Task: estimate the DFT-r2SCAN result for Li3Ho2BiSe6 [C2/m] (remark: 4f levels left out).
Answer: convex hull distance ΔE_hull 5 meV per atom, D_calc 6.12 g/cm3 and formation energy per atom including spin-orbit coupling -1.551 eV atom⁻¹

Q: What does r2SCAN+rVV10 give for Sn2GeSe3 [P3m1]?
A: The convex hull distance ΔE_hull is 58 meV per atom, the E_coh is 3.52 eV atom⁻¹, the D_calc is 5.91 g/cm3 and the formation energy per atom including spin-orbit coupling is -0.334 eV atom⁻¹.

Task: estimate the r2SCAN+rVV10 result for Rb2KCaBr5 [Immm].
Answer: convex hull distance ΔE_hull 77 meV per atom, E_coh 3.40 eV atom⁻¹ and D_calc 3.09 g/cm3

Task: estimate the DFT-r2SCAN result for LiPdGaF6 [P-31c].
Answer: convex hull distance ΔE_hull 0.0 meV per atom, E_coh 4.02 eV atom⁻¹ and D_calc 4.83 g/cm3

Q: What does DFT-r2SCAN give for CaOsF6 [R-3]?
A: The convex hull distance ΔE_hull is 0.0 meV per atom, the E_coh is 4.69 eV atom⁻¹, the D_calc is 4.68 g/cm3 and the formation energy per atom including spin-orbit coupling is -2.771 eV atom⁻¹.

Task: estimate the DFT-r2SCAN result for Pr2ThS5 [Pnma] (remark: 4f levels left out).
Answer: convex hull distance ΔE_hull 0.0 meV per atom, D_calc 5.83 g/cm3 and formation energy per atom including spin-orbit coupling -2.359 eV atom⁻¹

Q: What does r2SCAN+rVV10 give for Ba2Bi2Se5 [P-3m1]?
A: The convex hull distance ΔE_hull is 97 meV per atom, the E_coh is 3.81 eV atom⁻¹, the D_calc is 6.30 g/cm3 and the formation energy per atom including spin-orbit coupling is -1.187 eV atom⁻¹.

Task: estimate the r2SCAN+U result for Rb4NaNp3O12 [I4/mmm].
Answer: convex hull distance ΔE_hull 0.0 meV per atom and D_calc 6.48 g/cm3

Task: estimate the r2SCAN+U result for HfVO4 [C2/m].
Answer: convex hull distance ΔE_hull 45 meV per atom, D_calc 6.26 g/cm3 and formation energy per atom including spin-orbit coupling -3.133 eV atom⁻¹

Task: estimate the r2SCAN+rVV10 result for K3AcAs2S8 [C2/c].
Answer: convex hull distance ΔE_hull 0.0 meV per atom, E_coh 3.78 eV atom⁻¹, D_calc 3.15 g/cm3 and formation energy per atom including spin-orbit coupling -1.116 eV atom⁻¹

Q: What does DFT-r2SCAN give for FrAgGeO3 [C2/m]?
A: The convex hull distance ΔE_hull is 29 meV per atom, the D_calc is 5.46 g/cm3 and the formation energy per atom including spin-orbit coupling is -1.381 eV atom⁻¹.

Task: estimate the r2SCAN+U result for FeAs3O9 [Cc].
Answer: convex hull distance ΔE_hull 23 meV per atom and D_calc 3.94 g/cm3

Q: What does DFT-r2SCAN give for K6Na14ZnTl18 [Pm-3]?
A: The convex hull distance ΔE_hull is 1 meV per atom, the E_coh is 1.70 eV atom⁻¹, the D_calc is 6.04 g/cm3 and the formation energy per atom including spin-orbit coupling is -0.227 eV atom⁻¹.

Task: estimate the r2SCAN+rVV10 result for NaAlGeSe3 [P21/m].
Answer: convex hull distance ΔE_hull 36 meV per atom, E_coh 3.69 eV atom⁻¹ and D_calc 4.34 g/cm3

Task: estimate the r2SCAN+rVV10 result for InAl3Te4 [P63mc].
Answer: convex hull distance ΔE_hull 15 meV per atom, E_coh 3.42 eV atom⁻¹, D_calc 4.54 g/cm3 and formation energy per atom including spin-orbit coupling -0.424 eV atom⁻¹

Task: estimate the r2SCAN+rVV10 result for Tl2Ag2GeTe4 [Fmm2].
Answer: convex hull distance ΔE_hull 0.0 meV per atom, E_coh 2.99 eV atom⁻¹, D_calc 7.52 g/cm3 and formation energy per atom including spin-orbit coupling -0.163 eV atom⁻¹

Q: What does r2SCAN+U+rVV10 give for CuOs2F12 [P-1]?
A: The convex hull distance ΔE_hull is 0.0 meV per atom, the D_calc is 5.91 g/cm3 and the formation energy per atom including spin-orbit coupling is -1.957 eV atom⁻¹.

Task: estimate the DFT-r2SCAN result for Cs2CaZn2O4 [C2/m].
Answer: convex hull distance ΔE_hull 32 meV per atom, E_coh 3.82 eV atom⁻¹ and D_calc 5.27 g/cm3

Q: What does DFT-r2SCAN give for La3NbO7 [C222_1]?
A: The convex hull distance ΔE_hull is 8 meV per atom, the E_coh is 7.03 eV atom⁻¹ and the D_calc is 6.14 g/cm3.

Q: What does r2SCAN+rVV10 give for C20H18S2 [Cmc2_1]?
A: The convex hull distance ΔE_hull is 143 meV per atom, the E_coh is 5.06 eV atom⁻¹ and the D_calc is 1.36 g/cm3.

Q: What does r2SCAN+U give for CsCuAsO4 [C2/m]?
A: The convex hull distance ΔE_hull is 0.0 meV per atom and the D_calc is 4.46 g/cm3.

Q: What does r2SCAN+rVV10 give for C6H11N3 [C2/c]?
A: The convex hull distance ΔE_hull is 141 meV per atom, the E_coh is 4.43 eV atom⁻¹ and the D_calc is 1.29 g/cm3.

Q: What does r2SCAN+rVV10 give for Rb4Au6Se3S2 [P31m]?
A: The convex hull distance ΔE_hull is 7 meV per atom, the E_coh is 3.38 eV atom⁻¹, the D_calc is 6.80 g/cm3 and the formation energy per atom including spin-orbit coupling is -0.667 eV atom⁻¹.

Task: estimate the DFT-r2SCAN result for BaAuScS3 [P21/m].
Answer: convex hull distance ΔE_hull 102 meV per atom, E_coh 4.76 eV atom⁻¹, D_calc 5.67 g/cm3 and formation energy per atom including spin-orbit coupling -1.704 eV atom⁻¹